Ba2ScCl7 in P2_1, No. 4 was studied in r²SCAN+rVV10, where its average Ba Bader charge equals 1.64 e, its average Sc Bader charge equals 2.01 e and its average Cl Bader charge equals -0.76 e.
Ru4Al3B2 in P4/mmm, No. 123 was studied in r²SCAN, from the optical spectrum, where its Drude plasma energy ħω_p equals 3.36 eV.
Within r²SCAN with HSE06 band edges, a substitutional beryllium impurity at the boron site in CaAlO(BO3) in Ccc2, No. 37 (Δμ at the growth limit of lowest defect ΔHf) is found to have a defect formation energy at the valence band maximum (q = +2) of 0.64 eV, a defect formation energy at the valence band maximum (q = +1) of 1.78 eV, a defect formation energy at the valence band maximum (q = 0) of 2.94 eV and a defect formation energy at the valence band maximum (q = -1) of 4.71 eV.
Within r²SCAN+rVV10, the PtIn2(110)/Cu(110) interface, fit 3 is found to have a separation work of 2.62 J/m^2, a shortest interatomic distance across the interface of 2.60 angstrom and a contact potential of -0.0463 eV.
MnAl2Ge in Cmcm, No. 63 was studied in DFT (r2SCAN), where its Mn 3d partial density of states at the Fermi level per eV per Mn atom equals 0.28, its Al 3p partial density of states at the Fermi level per eV per Al atom equals 0.051, its Ge 4s partial density of states at the Fermi level per eV per Ge atom equals 0.006 and its Ge 4p partial density of states at the Fermi level per eV per Ge atom equals 0.13.
Within r²SCAN with HSE06 band edges, Ga on S's site in CaGa2S4 in Fddd (site 32h at 0.0 0.34 0.5, in the growth that favours it most) (remark: further charges may be stable) is found to have a defect formation energy E^f for a mid-gap Fermi level of 2.81 eV.
Within DFT (r2SCAN), Ta2RuRh in I4/mmm is found to have a Fermi-level density of states of 1.02 per eV per atom.
Within r²SCAN with HSE06 band edges, a substitutional praseodymium impurity at the erbium site in Er2HfS5 in Pnma, No. 62 (Δμ at the growth limit of lowest defect ΔHf) is found to have a defect formation energy E^f for a mid-gap Fermi level of 0.04 eV.
Ti4C2As in Cmcm, No. 63 was studied in DFT (r2SCAN), where its average Ti Bader charge equals 1.44 e, its average C Bader charge equals -2.07 e and its average As Bader charge equals -1.65 e.
Within BLYP, PbHfO3 in Pbam is found to have a rigidity modulus μ of the isotropic aggregate of 65.2 GPa, a tensile modulus (isotropic) of 162 GPa, a ν_iso of 0.241, an elastic tensor component C11 of 154 GPa, an elastic tensor component C12 of 53.8 GPa and an elastic tensor component C13 of 49.8 GPa.
Within DFT (PBEsol), SrLaSbS in R3m, No. 160 is found to have a heat of formation of -1.61 eV per atom.
the Hf3Te2(001)/BaHBr(001) interface was studied in r²SCAN+rVV10 (remark: this method failed a lab check: work of separation), where its separation work equals 0.24 J/m^2.
Within hybrid DFT (HSE06), titanium niobium oxide in P1, No. 1 is found to have a calculated lowest direct bandgap of 3.65 eV and a calculated Eg^SOC of 3.63 eV.
Within DFT (r2SCAN), Ru2ZnSn in Fm-3m is found to have a colour parameter L* of 72, a CIELAB red-green coordinate a* of -8, a CIE 1976 b* coordinate of -1 and a C* value in CIELAB color space of 8.
Within hybrid DFT (HSE06), 15R-BaMnO3 in R-3m is found to have a calculated lowest direct bandgap of 3.59 eV.
A substitutional dysprosium impurity at the calcium site in β-calcium tetraborate was studied in r²SCAN with HSE06 band edges (remark: further charges may be stable), where its zero-phonon line (ZPL) for hole capture at q = -2 equals 7.67 eV, its relaxation energy E_rel (hole capture, initial charge -2) equals 0.92 eV, its avg. phonon energy (h⁺ capture at q = -2) equals 104 meV, its luminescence band maximum for radiative capture of a hole by the defect with charge -2 equals 6.75 eV and its spectral width of the emission at T = 300 K (h⁺ capture, initial q = -2) equals 0.74 eV.
Sr2NiH4 in I4/mmm, No. 139 was studied in SCAN+rVV10, where its heat of formation equals -0.46 eV per atom.
ScCu3 in Fm-3m was studied in DFT-LDA, where its density of electronic states g(E) within roughly 0.2 eV on either side of the Fermi level equals 0.646 states/eV per atom and its mean Fermi speed equals 5.056 10⁵ m/s.
Ir2CoAl4 in R-3m, No. 166 was studied in optPBE-vdW, where its density of electronic states g(E) within roughly 0.2 eV on either side of the Fermi level equals 0.556 states/eV per atom.
N on O's site in ZrSiO4 in I41/amd was studied in DFT (r2SCAN) (remark: N_O(+5) can rearrange into a lower defect; N_O(+5) may not be converged; the host may rearrange around N_O(+4); the host may rearrange around N_O(+5)), where its (+5/+4) charge transition level above the VBM equals -0.11 eV.
Within HSE06 with spin–orbit coupling, conduction-band electrons in Hf2ZrNi4Bi2Sb2 in I-42m, No. 121 is found to have a Seebeck coefficient S at T = 900 K and doping concentration 1e+18 cm⁻³ of -95 μV K⁻¹, a Seebeck coefficient S at T = 900 K and doping concentration 1e+19 cm⁻³ of -383 μV K⁻¹, a Seebeck coefficient S at T = 900 K and doping concentration 1e+20 cm⁻³ of -295 μV K⁻¹ and a Seebeck coefficient S at T = 900 K and doping concentration 1e+21 cm⁻³ of -132 μV K⁻¹.
Within DFT-LDA, a substitutional lead impurity at the indium site (site 1 of 3) in In6GaAs7 in I-4m2, No. 119 (1 out of 12) (remark: doubtful: it includes the strain energy of another functional's geometry) is found to have a ΔE_sub of 1.15 eV.
The (01-1) surface of AsTeS2 in P1 was studied in r²SCAN+D4, where its surface energy equals 0.16 J/m^2.
Within r²SCAN+rVV10, a-Si-B-Mg-O-N (cation ratio Si:B:Mg = 68:22:10, N/(N+O) = 0.67) (remark: a learned potential made the glass) is found to have an electronic dielectric constant of 3.40 and a static dielectric constant ε0 of 7.39.
Hf2Ru in P-3m1, No. 164 was studied in DFT-LDA, where its density of electronic states g(E) within roughly 0.2 eV on either side of the Fermi level equals 1.185 states/eV per atom.
Ba4PI4Br in C2/m, No. 12 (under biaxial strain of +1.6% in the (100) plane) was studied in revPBE0, where its calculated bandgap equals 3.24 eV.
Within r²SCAN+U, Mn11Fe(PO4)12 in Pm, No. 6 is found to have a mean atomic volume of 11.5 Å³ per atom.
amorphous Fe67B22C6Ta5 was studied in DFT (r2SCAN) (remark: a learned potential made the glass), where its harmonic cV at 500 K equals 0.467 J/g·K and its harmonic cV at 600 K equals 0.477 J/g·K.
HfRh5Zn2 in I4/mmm was studied in DFT (r2SCAN), where its mean Hf Bader volume equals 11.7 Å^3, its mean Rh Bader volume equals 16.1 Å^3 and its mean Zn Bader volume equals 10.7 Å^3.
The (100) facet of YGaF6 in Fm-3m, No. 225 (terminated by F over YGaF4, from the bulk band edges) was studied in hybrid DFT (HSE06), where its surface ionization energy equals 12.72 eV.
NbNi9Al2 in P4/mmm, No. 123 was studied in DFT (r2SCAN), where its free-carrier plasma energy without interband screening equals 2.52 eV, its minimum principal-axis bare plasma energy ħω_p,min equals 2.16 eV, its lowest plasmon frequency equals 17.77 eV, its −ε1/ε2 at 633 nm equals 0.28, its solar absorptance αs (opaque) equals 35 % and its visible light transmittance of a 10 nm film equals 16 %.
MgMnTaO6 in P4_2nm, No. 102 was studied in r²SCAN+U, where its mean Mg Bader volume equals 4.6 Å^3, its mean Mn Bader volume equals 6.5 Å^3, its mean Ta Bader volume equals 9.0 Å^3 and its mean O Bader volume equals 12.6 Å^3.